* PaF5 (I4/m, #87): r2SCAN+rVV10 elastic constant C11 35.1 GPa, elastic constant C12 20.3 GPa, elastic constant C13 -5.7 GPa, elastic constant C33 250 GPa, elastic constant C44 3.7 GPa, elastic constant C66 21.5 GPa